Calculated properties

C6H2Cl3I (P21/c)
functional: r²SCAN+rVV10
conventional cell volume: 807.4 Å³
number of formula units Z: 4